First-principles data

| crystal | symmetry | functional | result |
|---|---|---|---|
| Ni8N | Fm-3m | r2SCAN meta-GGA | volume of the conventional unit cell 365.2 Å³; number of atoms in the cell 36 |
| HfMoSi | Pnma | PET-MAD-S 1.6 (machine-learned potential) | unit cell volume (12 atoms) 197.6 Å³ |
| thorium orthosilicate (ThSiO₄) | I4₁/amd | r2SCAN meta-GGA | volume of the conventional unit cell (Z = 4) 323.6 Å³; volume per atom 13.48 Å³ |
| PbGe3Te8 | P422 | r2SCAN meta-GGA | cell volume (12 atoms) 357.1 Å³; volume per atom 29.76 Å³ |
| Sn₂PbMgO₆ | P4/mmm | MACE-MPA-0 (machine-learned potential) | cell volume V (10 atoms) 134.1 Å³ |
| AlCuMo | I4mm | DFT-LDA | conventional cell volume (Z = 2) 80.25 Å³ |
| In₃Pd₂Co₄Sc₃ | P3̄m1 | r2SCAN meta-GGA | cell volume V 194.2 Å³; number of atoms in the cell 12 |
| BZO (BaZrO₃) | R3̄ | rigid-ion Morse (force field) | cell volume (hexagonal axes, Z = 6) 505.8 Å³; volume per atom 16.86 Å³ |
| CsClF4 | I4/mcm | r2SCAN meta-GGA | unit cell volume (Z = 4) 517.0 Å³; volume per atom 21.54 Å³ |
| CsLiSeCl6 | P312 | r2SCAN+rVV10 | unit-cell volume (9 atoms) 275.4 Å³ |
| WMoNi3Al7 | P312 | MACE-MPA-0 (machine-learned potential) | cell volume 168.3 Å³; number of atoms in the cell 12 |
| NbTaNa₂S₆ | R3 | MACE-MPA-0 (machine-learned potential) | conventional cell volume (hexagonal axes) 664.8 Å³; number of formula units Z 3 |
| Cr₃SiTe₃ | Cm | r2SCAN meta-GGA | unit-cell volume 313.2 Å³; number of formula units Z 2 |
| NbVO3F | Cc | r2SCAN+U | volume of the conventional unit cell 283.9 Å³; number of atoms in the cell 24; volume per atom 11.83 Å³ |
| beta-cadmium indium selenide | I4̄ | r2SCAN+rVV10 | unit cell volume (14 atoms) 400.1 Å³; volume per atom 28.58 Å³ |
| Ga₃RuFe₂ | P4/mmm | GGA-PBEsol | unit cell volume (Z = 1) 73.55 Å³ |